First-principles data

Cu₃ZnPd₂ (space group P3̄m1) / PET-MAD-S 1.6 (machine-learned potential) / unit cell volume (6 atoms): 78.27 Å³
AlN (space group Fm3̄m) / r2SCAN / conventional cell volume: 65.63 Å³ / number of atoms in the cell: 8
Ag₆Cu (space group R3̄) / GFN1-xTB (tight binding) / volume of the conventional unit cell (hexagonal axes): 383.8 Å³ / number of atoms in the cell: 21
ScSbO₄ (space group P2₁/c) / PET-OMAD-S (machine-learned potential) / unit cell volume: 142.5 Å³ / number of atoms in the cell: 12 / volume per atom: 11.87 Å³
K₂AgAuC₄ (space group Pmmm) / PBEsol / unit cell volume (Z = 1): 195.1 Å³
PtCoRh₄Al₆ (space group Amm2) / PBEsol / unit cell volume (24 atoms): 313.3 Å³
KIrS2 (space group P-3m1) / r2SCAN / unit cell volume (4 atoms): 81.34 Å³ / volume per atom: 20.33 Å³
LaTiSiGe₂ (space group I4̄m2) / LDA / unit cell volume: 189.8 Å³ / number of formula units Z: 2
LaAu₄Sn (space group F4̄3m) / revTPSS / conventional cell volume: 502.7 Å³ / number of formula units Z: 4
Cd₂AlIn₃S₈ (space group R3̄m) / PBEsol / cell volume V (hexagonal axes, 42 atoms): 919.2 Å³ / volume per atom: 21.88 Å³
Al₂Ru (space group Pmmm) / r²SCAN+D3(BJ)-ATM+SOC / volume of the conventional unit cell: 82.35 Å³ / number of atoms in the cell: 6
Hf₂BCl₂ (space group R3̄m) / rev-vdW-DF2 / cell volume (hexagonal axes): 279.0 Å³ / number of atoms in the cell: 15